compound & space group & functional & result \\
\hline
FeTa2S6 & P-31m & r2SCAN+rVV10 & energy of exfoliation 22.1 meV/Å²; exfoliation energy without dispersion correction 4.8 meV/Å² \\
CaGeI4 & C2/m & r2SCAN+rVV10 & energy of exfoliation 11.7 meV/Å²; exfoliation energy 64 meV atom⁻¹; monolayer ionization potential 6.35 eV \\